- BF3Gd2O3 (space group P21/c): r2SCAN ⟨q_Bader⟩(Gd) 2.31 e, ⟨q_Bader⟩(B) 2.42 e, ⟨q_Bader⟩(O) -1.54 e, ⟨q_Bader⟩(F) -0.81 e
- ordered Mg0.5Cd0.5Fe2O4 (space group R3m): r2SCAN+U ρ 5.15 g/cc, formation energy ΔE_cp relative to the most competing phases 41 meV per atom
- Cl4KLa (space group P4/mmm), with the lattice vectors of KLaBr4: RS-DDH theoretical smallest valence-to-conduction band gap at the same k-point 7.065 eV
- Ag2AsS4Sb (space group Imma): r2SCAN enthalpy of formation -0.12 eV atom⁻¹
- Ag3Se5TeTl3 (space group Cm): LDA (remark: doubtful: it includes the strain energy of another functional's geometry) alloy formation enthalpy from the R-3m parent compounds AgTlSe2 and AgTlTe2 2.907 meV per atom
- alpha-quartz GeO2 (space group P3121), vacancy of Ge next to a vacancy of O: HSE06 (remark: v_Ge–v_O can rearrange into a lower defect) metastable ε(−/2−) − E_v 3.61 eV, metastable E_c − ε(−/2−) 1.86 eV
- alpha-P2W(010), 6.3 Å slab: r2SCAN density of states within about 0.2 eV of the Fermi energy 0.518 states/eV per atom
- In0.375Al0.4375Ga0.1875As/In0.125Ga0.875As0.8125Sb0.1875 heterostructure grown on InP(001): HSE06 + spin-orbit coupling electron barrier from In0.375Al0.4375Ga0.1875As into In0.125Ga0.875As0.8125Sb0.1875 -0.258 eV, hole barrier from In0.375Al0.4375Ga0.1875As into In0.125Ga0.875As0.8125Sb0.1875 -0.433 eV, theoretical band gap of In0.375Al0.4375Ga0.1875As 1.276 eV, theoretical band gap of In0.125Ga0.875As0.8125Sb0.1875 0.585 eV
- BiTaO4 (space group Pnc2): r2SCAN EFG V_zz (Bi) 29.5 ×10²¹ V/m², asymmetry parameter of the electric field gradient at Bi 0.55, magnitude of the Bi quadrupole coupling constant 301 MHz, highest pure quadrupole resonance frequency of bismuth 48.9 MHz, EFG V_zz (Ta) -29.9 ×10²¹ V/m², asymmetry parameter of the electric field gradient at Ta 0.69
- InPd2Sc2 (space group P4/mbm): r2SCAN compression modulus 109 GPa
- La6As2SeS3 (space group C2/m): r2SCAN+rVV10 La 5d PDOS at E_F (states/eV/La atom) 0.59, La 4f PDOS at E_F (states/eV/La atom) 0.13, As 4s PDOS at E_F (states/eV/As atom) 0.001, As 4p PDOS at E_F (states/eV/As atom) 0.088, Se 4p PDOS at E_F (states/eV/Se atom) 0.054, S 3p PDOS at E_F (states/eV/S atom) 0.047
- Ag2SrZn4 (space group I4/mmm): r2SCAN imaginary part of the interband dielectric function at 3 eV 15, imaginary part of the interband dielectric function at 5 eV 3.3
- BaP2Si2 (space group P42mc): r2SCAN + spin-orbit coupling (remark: The undoped crystal's own electrons and holes change the coefficient by 10 μV/K or more up to 10¹⁸ per cm³ at 900 K, and the second set's often at heavier doping and lower temperature too. Those values hang on the gap, and on giving electrons and holes the same relaxation time. r2SCAN usually makes a gap too narrow. HSE06 gives these bands a gap of 1.33 eV) undoped thermopower at 600 K with ∇T along a -34 μV K⁻¹, undoped thermopower at 900 K with ∇T along a -65 μV K⁻¹, S_c (undoped, 600 K) 497 μV K⁻¹, S_c (undoped, 900 K) 316 μV K⁻¹
- Ba5SrZn6Ga2 (space group P1), close pair: HISS (remark: doubtful: it includes the strain energy of another functional's geometry) energy of the pair relative to the two isolated defects 0.033 eV
- ordered AlAs0.125P0.375Sb0.5 (space group C2): SevenNet-0 (machine-learned potential) aggregate compressional wave velocity V_P 5.364 km/s, polycrystalline transverse sound velocity 2.697 km/s, θ_D from the mean sound velocity 307.3 K
- Ge2O8PaTm (space group I-4m2): r2SCAN shifted to the HSE06 gap ordinary-ray index of refraction at a wavelength of 589 nm 1.93, n_c(589 nm) 2.02
- film of Pnma PdSi(011) on R-3m MgB9N(10-11): r2SCAN+rVV10 closest atomic contact across the interface 1.77 Å, interface dipole potential step ΔV 0.471 eV
- CeClH2S2 (space group P21/m): r2SCAN E_hull 0.0 meV per atom, energy of cohesion 4.01 eV atom⁻¹, ρ 3.48 g/cc
- BaBeO4Zn2 (space group I-42m), temperature: 300, grain: 20, mass of: Ba, mass: 87.6: Boltzmann equation in r2SCAN, with Ba's mass set to 87.6 relative coherence contribution to the lattice thermal conductivity at room temperature (BTE, r2SCAN, one element's mass changed) 7.69 %, Γ_4ph/Γ_total of heat-carrying phonons at room temperature (r2SCAN, BTE, mass of one element changed) 6.0 %, phonon mean free path at 50% cumulative lattice thermal conductivity at room temperature (BTE, r2SCAN, one element's mass changed) 22.1 nm, κ_ph,a (300 K, r2SCAN BTE, modified mass for one atomic species) 5.52 W/(m·K), κ_l,b (300 K, BTE, r2SCAN, mass substitution on one element) 5.52 W/(m·K), r²SCAN Boltzmann transport lattice thermal conductivity κ_lat along c at room temperature with an artificial mass for one element 4.11 W/(m·K)
- C9H14AgN5S3 (space group P63/m): r2SCAN+rVV10 Pugh ratio (K/G) 2.38, compressional wave velocity 4.29 km/s, transverse elastic wave velocity v_t 2.23 km/s, mean sound velocity v_m 2.49 km/s, Debye characteristic temperature 347 K, glass limit of κ_lat 1.1 W/(m·K)
- Pm3S6Tm (space group R-3): r2SCAN+rVV10 basal-plane hole effective mass 1.2 m_0, c-axis hole effective mass 2.6 m_0
- Fe3Ni (space group R-3m): PBEsol average electron speed at the Fermi level 2.974 10⁵ m/s, near-E_F spin polarization -42.11 %, isotropic shear modulus μ (Hill approximation) 79.84 GPa, Young's modulus E in the Hill approximation 210.0 GPa, single-crystal elastic constant C11 345.7 GPa, single-crystal elastic constant C12 160.5 GPa
- Ho5S5Si (space group Cm): r2SCAN elastic shear modulus 50 GPa, Young's modulus (Y) 122 GPa
- film of Fm-3m CaF2(111) on Fm-3m AgCl(111): r2SCAN+rVV10 work of separation (WoS) 0.447 J/m², closest atomic contact across the interface 2.41 Å, interface dipole potential step ΔV -0.233 eV
- AgAl5 (space group P-3m1): r2SCAN volume-normalized absorption cross section of a small nanosphere in water (400–700 nm) 3.9 μm²/μm³, volume-normalized absorption cross section of a small nanosphere in water (700–1350 nm) 1.2 μm²/μm³
- SrAgSbTe3 (space group P21/m): r2SCAN+rVV10 shifted to the HSE06 gap theoretical offset of the absorption onset above the band gap 0.37 eV, direct absorption onset at α = 10 μm⁻¹ 1.83 eV, direct contribution to the absorption coefficient at 589 nm 18 per μm, ideal PCE at 0.5 μm absorber thickness (direct transitions only) 22.7 %
- rock-salt LaSb (space group Fm-3m), (111) surface, ending in half a plane of La over Sb: r2SCAN+rVV10 outward displacement of the outermost La atoms relative to the slab centre -0.41 Å
- CdCsNaSe2 (space group I-4m2): PBEsol lowest Γ-point phonon frequency excluding acoustic modes (imaginary reported as negative) 42.53 cm^-1
- knebelite (FeMnO4Si): r2SCAN+U avg. Bader vol. (Mn) 10.4 Å3, avg. Bader vol. (Fe) 10.1 Å3, avg. Bader vol. (Si) 2.9 Å3, avg. Bader vol. (O) 14.1 Å3
- MgOSc2 (space group R3m): MACE-MPA-0 (machine-learned potential) enthalpy of formation -1.52 eV atom⁻¹
- Cl4K2O2Ru (space group I4/mmm): MACE-MPA-0 (machine-learned potential) lowest Γ-point phonon frequency excluding acoustic modes (imaginary reported as negative) -44.03 cm^-1
- B2CaO6Si (space group R-3), substitutional Be on the B site (Be_B): HSE06 ε(2+/+) − E_v 0.34 eV, E_c − ε(2+/+) 7.51 eV, ε(+/0) − E_v 1.40 eV, E_c − ε(+/0) 6.46 eV, ε(0/−) − E_v 1.40 eV, E_c − ε(0/−) 6.45 eV